{"formula": "Co2NiSi3P6", "sg": "C2", "case": "-1.2% biaxial strain in the (010) plane", "xc": "SevenNet-0 (machine-learned potential)", "remark": "doubtful: it relaxed to a cell whose proportions differ from the given one's by over 8%", "energy relative to the unstrained cell [meV/atom]": 1.734, "mean in-plane stress, positive in tension [GPa]": -1.381}
{"formula": "CsCl-type TlBr", "sg": "Pm-3m", "case": "on the r2SCAN+rVV10 structure", "xc": "r²SCAN+rVV10 with independent particles and HSE06's gap, where absorption reaches 1 per μm", "calculated optical gap [eV]": 2.49, "experiment": "band gap 2.8 eV"}
{"formula": "α-Nd₂S₃", "xc": "r²SCAN", "remark": "without LO-TO splitting", "highest zone-center phonon [cm-1]": 327}
{"formula": "1T-RhTe₂", "sg": "P-3m1, #164", "xc": "r²SCAN+rVV10", "width of hyperbolic range [eV]": 0.00, "mean interband ε2 from 800 to 2500 nm": 21}
{"formula": "InCuBi₂Se₅", "sg": "Cmc2₁, #36", "xc": "r²SCAN+rVV10", "electron density of states mass [m_e]": 0.20, "effective density of conduction states at 300 K [per cm³]": 2.3e+18, "distance to the next conduction band [eV]": 0.47, "hole mass [m_e]": 0.68, "hole density of states mass [m_e]": 1.7, "effective density of valence states at 300 K [per cm³]": 5.8e+19}
{"formula": "Ti₂ZrO₆", "sg": "P1, #1", "xc": "r²SCAN", "elastic constant (C45) [GPa]": -2.1, "elastic constant (C46) [GPa]": 14.4, "elastic constant (C56) [GPa]": 5.1}
{"formula": "IrNbTa₆", "sg": "Cmmm, #65", "xc": "r²SCAN", "unscreened plasma energy of free electrons [eV]": 5.69, "least unscreened plasma energy over polarisations [eV]": 5.10, "lowest plasmon [eV]": 22.61, "plasmonic quality −ε1/ε2 at 633 nm": 0.25, "sunlight absorbed by an opaque piece [%]": 34, "daylight through a 10 nm film [%]": 18}
{"formula": "Bi₂GeO₅", "sg": "Cmc2₁, #36", "xc": "r²SCAN", "mean linear thermal expansion (1000 K) [ppm/K]": 11.4, "mean linear thermal expansion (1300 K) [ppm/K]": 11.5}
{"formula": "InMgCuTe₃", "sg": "Cm, #8", "case": "electron trapped by its own lattice distortion", "xc": "r²SCAN+rVV10", "remark": "no self-trapped carrier was found", "trapping energy [eV]": 0.00}
{"formula": "Tl₂AsF₅(010) surface", "sg": "Cm, #8", "xc": "HSE06, as a correction to r²SCAN+rVV10", "remark": "a learned potential puts a cut that couldn't be used 0.13 J/m² lower", "surface ionisation energy by HSE06 [eV]": 7.53, "surface electron affinity by HSE06 at the most stable face [eV]": 2.84}
{"formula": "Ta₂ZrC₃(010) surface", "sg": "Immm, #71", "xc": "r²SCAN", "work function [eV]": 3.32}
{"formula": "Ag₂SrBaP₂", "sg": "P-3m1, #164", "case": "mobile holes (h⁺)", "xc": "HSE06 + SOC", "highest power factor over relaxation time (300 K) [×10¹⁰ W/(m K² s)]": 5.3, "highest power factor over relaxation time (600 K) [×10¹⁰ W/(m K² s)]": 14, "highest power factor over relaxation time (900 K) [×10¹⁰ W/(m K² s)]": 25}
{"formula": "SnBe₂GeP₄", "sg": "I-4, #82", "xc": "r²SCAN", "hole mass (harmonic mean over directions) [m_e]": 0.253}
{"formula": "Ga₂AuPdCa", "sg": "I-4m2, #119", "xc": "r²SCAN", "interband ε2 (3 eV)": 4.9, "interband ε2 (5 eV)": 6.3}
{"formula": "GaHfCl5", "sg": "C2/c", "xc": "r²SCAN+rVV10", "nearest neighbours (Hf–Cl) [Å]": 2.40, "nearest neighbours (Ga–Cl) [Å]": 2.78}
{"formula": "Ca₃C₃Se", "sg": "P3m1, #156", "xc": "r²SCAN", "nearest neighbours (C–C) [Å]": 1.32, "nearest neighbours (Ca–C) [Å]": 2.34, "nearest neighbours (Ca–Se) [Å]": 2.83}